First-principles data

P21/m ZrTe3(10-1) on F-43m HfPdSn(110) / r2SCAN+rVV10 / shortest interfacial contact distance: 2.65 Å / dipole-induced potential shift at the interface: 0.35 eV
I4/mmm NbPd3(112) on Pnma GdAlO3(001) / r2SCAN+rVV10 / shortest interfacial contact distance: 1.98 Å / dipole-induced potential shift at the interface: 1.34 eV
Cmcm TiSi2(010) on Fddd RuGa2(010) / r2SCAN+rVV10 / shortest interfacial contact distance: 2.34 Å / dipole-induced potential shift at the interface: -0.49 eV
Pm-3m HoRh(110) on P-4m2 Si3Ge(112) [diamond structure (110)] / r2SCAN+rVV10 / shortest interfacial contact distance: 2.38 Å / dipole-induced potential shift at the interface: -1.12 eV
C2/m Ni3Sn4(100) on Pbcn CaNb2O6(110) / r2SCAN+rVV10 / shortest interfacial contact distance: 1.83 Å
Pm-3m ScAl3(100) on R-3m CuGaO2(01-12) / r2SCAN+rVV10 / shortest interfacial contact distance: 1.84 Å / dipole-induced potential shift at the interface: 0.66 eV
P6/mmm YSi2(11-20) on I-42d AgInS2(101) / r2SCAN+rVV10 / shortest interfacial contact distance: 2.30 Å / dipole-induced potential shift at the interface: -1.02 eV
P63/mmc Cr2AlC(0001) on Fm-3m HfO2(111) / r2SCAN+rVV10 / shortest interfacial contact distance: 2.00 Å / dipole-induced potential shift at the interface: 0.81 eV
P4/nmm TaMoN(001) on R3m GeTe(11-20) / r2SCAN+rVV10 / shortest interfacial contact distance: 2.68 Å / dipole-induced potential shift at the interface: -1.44 eV
Im-3m Na(100) on Fm-3m KH(100) / r2SCAN+rVV10 / shortest interfacial contact distance: 2.44 Å / dipole-induced potential shift at the interface: 1.71 eV
R-3m B6O(01-12) on P3221 SiO2(10-10) / r2SCAN+rVV10 / shortest interfacial contact distance: 1.41 Å
P3221 SiO2(10-10) on P2/c InTaO4(010) / r2SCAN+rVV10 / shortest interfacial contact distance: 1.68 Å
P-6m2 WC(10-10) on Fd-3m Ge(100) / r2SCAN+rVV10 / shortest interfacial contact distance: 2.04 Å / dipole-induced potential shift at the interface: 1.02 eV
R32 Ni3Se2(10-11) on Fm-3m PbS(100) / r2SCAN+rVV10 / shortest interfacial contact distance: 2.34 Å
P-62m Pd2Si(0001) on P-3m1 MgO2H2(0001) / r2SCAN+rVV10 / shortest interfacial contact distance: 2.56 Å / dipole-induced potential shift at the interface: 1.30 eV
P212121 Ag2SiO3(011) on Fd-3m C(110) / r2SCAN+rVV10 / shortest interfacial contact distance: 1.43 Å